## hexagonal Ta₂V₃Si [No. 194]
r²SCAN results
net moment per formula unit: 0.00 μB

## hexagonal Cs₃Cd₂ZnAs₃ [No. 189]
HSEsol results
total magnetic moment: 0.00 μB per formula unit

## tetragonal HgMn₄Te₄ [No. 129]
r²SCAN+rVV10 results
total magnetic moment: 0.00 μB per formula unit

## cubic Rb₂LiAlF₆ [No. 225]
GGA-PBEsol results
magnetic moment: 0.00 μB per formula unit

## orthorhombic KAsO₂ [No. 57]
r²SCAN results
total spin moment: 0.00 μB per formula unit

## hexagonal HfCo₅ [No. 191]
r²SCAN results
total magnetic moment: 7.51 μB/formula unit

## chalcopyrite CuBTe₂
r²SCAN+rVV10 results
total spin moment per formula unit: 0.00 μB

## tetragonal Sr₂FeTeO₆ [No. 87]
HSE results
remark: another spin order may be lower
net moment per formula unit: 4.12 μB

## tetragonal Mg₂SnSiAs₄ [No. 82]
r²SCAN results
magnetic moment: 0.00 μB/formula unit

## tetragonal Sr₂CuAl₇ [No. 99]
r²SCAN+rVV10 results
net moment: 0.00 μB/formula unit

## tetragonal CdMn₄O₅ [No. 82]
r²SCAN+U results
magnetic moment per formula unit: 0.00 μB

## triclinic La₂ZnCrO₆ [No. 2]
r²SCAN+U results
net magnetic moment: 0.00 μB/formula unit

## monoclinic Y₂GeO₅ [No. 15]
r²SCAN results
net moment: 0.00 μB/formula unit

## tetragonal Cs₂KCd₃P₃ [No. 129]
r²SCAN results
magnetic moment: 0.00 μB per formula unit

## CuMo2O7 [P21]
r²SCAN results
remark: the magnetic order is undecided
net magnetic moment: 1.0 μB per formula unit

## Re3FeCo4 [I4/mmm]
DFT-LDA results
remark: doubtful; another spin order may be lower
magnetic moment: 2.36 μB per formula unit

## monoclinic MnP₄O₁₂ [No. 4]
r²SCAN+U results
total moment μ_tot: 3.00 μB per formula unit

## monoclinic Ti₆Ga₂Ge₄C₃ [No. 15]
r²SCAN results
net moment per formula unit: 0.00 μB

## LaY2In2 [P-1]
r²SCAN results
total moment μ_tot: 0.00 μB per formula unit

## orthorhombic Y₂ZrO₅ [No. 36]
r²SCAN results
magnetic moment: 0.00 μB per formula unit

## monoclinic Ge₅P₁₂Se₅ [No. 6]
r²SCAN+rVV10 results
total magnetic moment per formula unit: 0.00 μB

## trigonal LiYNi₂P₂ [No. 164]
GGA-PBE results
magnetic moment: 0.00 μB/formula unit

## tetragonal CrMnSb [No. 131]
r²SCAN results
total spin moment: 0.00 μB per formula unit

## orthorhombic CsLi₃Ba₃Pt₃ [No. 63]
r²SCAN+rVV10 results
net moment per formula unit: 0.00 μB

## TlS [Pa-3]
r²SCAN results
total magnetic moment: 0.00 μB per formula unit

## monoclinic NaCoTiO₄ [No. 11]
r²SCAN+U results
net moment: 0.00 μB/formula unit

## K3Na(SeS)(CO3) [P1]
r²SCAN results
net magnetic moment: 0.00 μB/formula unit

## tetragonal Ti₃HfCu₂ [No. 123]
optPBE-vdW results
remark: another spin order may be lower
magnetic moment: 1.13 μB/formula unit

## rutile MnF₂
HSE results
remark: in its own antiferromagnetic order
total moment μ_tot: 0.00 μB per formula unit

## SrLaMn2O6 [Fm-3m]
r²SCAN results
net magnetic moment: 7.0 μB/formula unit

## tetragonal Mn₄Co₃Ni [No. 139]
HSE12s results
total spin moment per formula unit: 20.55 μB

## tetragonal Sr₂NbRuO₆ [No. 124]
GGA-PBEsol results
remark: another spin order may be lower
net magnetic moment per f.u.: 0.63 μ_B